First-principles data

Within r2SCAN+D3(BJ), C8H12S4 (space group P-1) is found to have a volume of the unit cell of 263.4 Å³, a number of formula units Z of 1 and a volume per atom of 10.97 Å³. Within r2SCAN, cerium(IV) germanate (space group I41/amd) is found to have a cell volume (Z = 4) of 325.9 Å³. Within vdW-DF-cx, Mg6SSe5 (space group P3m1) is found to have a cell volume V (12 atoms) of 318.2 Å³. Cu4AgAl5 (space group P4/mmm) was studied in AM05, where its cell volume (Z = 1) equals 136.5 Å³ and its volume per atom equals 13.65 Å³. Within vdW-DF-cx, phenacite-type lithium orthomolybdate is found to have a unit cell volume (hexagonal axes) of 1738 Å³ and a number of formula units Z of 18. Within r2SCAN, Sr6(O2)7 (space group P-1) is found to have a unit-cell volume (20 atoms) of 297.2 Å³. Within MACE-MPA-0 (machine-learned potential), Ti3AuC (space group Pm-3m) is found to have a unit cell volume (Z = 1) of 71.71 Å³. Within HSE06, beryllium orthosilicate (space group I-4) is found to have a volume of the unit cell (Z = 2) of 119.1 Å³ and a volume per atom of 8.510 Å³. Within PBEsol, Fe5Co4Pd (space group P4/mmm) is found to have a conventional cell volume (10 atoms) of 114.3 Å³. Within PET-MAD-S 1.6 (machine-learned potential), Cu2HgSnSeS2Te (space group Cm) is found to have a conventional cell volume of 388.1 Å³ and a number of atoms in the cell of 16. Within PBE+D3(BJ), Hf2Se3Te (space group Cm) is found to have a conventional cell volume of 305.9 Å³ and a number of formula units Z of 2. Cu2AlGaS4 (space group I-4) was studied in SevenNet-l3i5 (machine-learned potential), where its cell volume (16 atoms) equals 302.5 Å³. Within PET-OMAD-S (machine-learned potential), MgBeSi2As3P (space group P1) is found to have a cell volume (Z = 1) of 163.1 Å³. Within r2SCAN+rVV10, Ba2As (space group R-3m) is found to have a volume of the unit cell (hexagonal axes, 9 atoms) of 454.0 Å³. Within r2SCAN, GdHg2Cd (space group Fm-3m) is found to have a cell volume (Z = 4) of 371.0 Å³. La2Cu2AlGa5 (space group Amm2) was studied in r2SCAN+D3(BJ)-ATM+SOC, where its unit cell volume (20 atoms) equals 378.0 Å³. Hf4CN2 (space group C2/m) was studied in r2SCAN, where its volume of the conventional unit cell (14 atoms) equals 189.8 Å³. HfMoO5 (space group Pm) was studied in MACE-MPA-0 (machine-learned potential), where its volume of the conventional unit cell (Z = 1) equals 101.9 Å³ and its volume per atom equals 14.56 Å³. Li3Sc5Te8 (space group R-3m) was studied in r2SCAN, where its unit cell volume (hexagonal axes) equals 1232 Å³ and its number of atoms in the cell equals 48. Within HSE06, Hg2SrZnO4 (space group P2/m) is found to have a unit cell volume of 133.9 Å³ and a number of atoms in the cell of 8. Within r2SCAN+U+rVV10, Li7Fe2O2Cl9 (space group Immm) is found to have a unit cell volume of 659.2 Å³ and a number of formula units Z of 2. CdZn2S2Se (space group Cmc21) was studied in r2SCAN, where its unit cell volume (24 atoms) equals 535.8 Å³. Within r2SCAN+U, Na2FeSnF6 (space group P1) is found to have a volume of the conventional unit cell of 140.3 Å³ and a number of formula units Z of 1. Within PET-OMat-S (machine-learned potential), Ni2MnHg (space group Fm-3m) is found to have a volume of the conventional unit cell (16 atoms) of 223.6 Å³.